{"compound": "B6CrNbTa4", "space_group": "P2/m, no. 10", "system": "on the lattice of CrTa4NbC6", "method": "PBEsol+DMFT", "coefficient of the T-linear term in the electronic heat capacity [mJ/(mol K²)]": 8.45}